Computed values

- Be₃Pt₅ (P4/mmm, no. 123): DFT-r2SCAN bulk modulus 237 GPa
- CoRh₃Ru₃ (R3m, no. 160): MACE-MPA-0 (machine-learned potential) bulk modulus 282 GPa
- CaCuAl (P-62m): PET-MAD-S 1.6 (machine-learned potential) bulk modulus 59 GPa
- Ti₃N (R-3c, no. 167): DFT (LDA) bulk modulus 177 GPa